Simulation summary

When Cr2TiV2O10 (space group P21/c) (temperature: 300) is calculated with Boltzmann equation in r2SCAN+U (remark: without scattering by spins), the mean lattice thermal conductivity in r2SCAN+U at 300 K is 12.4 W/(m K), the lattice thermal conductivity in its worst direction at 300 K by the Boltzmann equation in r2SCAN+U is 8.39 W/(m K) and the ratio of the best direction's lattice thermal conductivity to the worst's at 300 K by the Boltzmann equation in r2SCAN+U is 1.77.

We ran Boltzmann equation in r2SCAN+U on Sr3WO6 (space group P21/c, No. 14) (temperature: 300) and found that its mean lattice thermal conductivity in r2SCAN+U at 300 K is 1.81 W/(m K), its lattice thermal conductivity in its worst direction at 300 K by the Boltzmann equation in r2SCAN+U is 1.71 W/(m K), its ratio of the best direction's lattice thermal conductivity to the worst's at 300 K by the Boltzmann equation in r2SCAN+U is 1.15, its mean width of the phonons, as a share of their frequency, in r2SCAN+U at 300 K is 4.6 % and its share of the lattice thermal conductivity that is tunnelling between modes at 300 K by the Boltzmann equation in r2SCAN+U is 25.11 %.